Calculated properties

monoclinic Pt$_4$Y$_3$Ge$_2$ [C2/m] by DFT-r2SCAN => absorption cross section per unit volume of a small sphere in water from 400 to 700 nm 20 μm²/μm³, absorption cross section per unit volume of a small sphere in water from 700 to 1350 nm 5.6 μm²/μm³
Sr2SnO4 [Cmce], (010) surface by r2SCAN+rVV10 => surface ionization potential 4.38 eV
NaV2Cl6 [C2/m] by r2SCAN+U => mean atomic volume 23.2 Å³ per atom
trigonal Ca$_2$CN$_2$F$_2$ [P-3m1] by DFT-r2SCAN => rms displacement of Ca along c at 298 K 0.091 Å, root mean square atomic displacement (Ca, ⊥ c, 298 K) 0.089 Å, rms displacement of C along c at 298 K 0.085 Å, root mean square atomic displacement (C, ⊥ c, 298 K) 0.092 Å, rms displacement of N along c at 298 K 0.086 Å, root mean square atomic displacement (N, ⊥ c, 298 K) 0.113 Å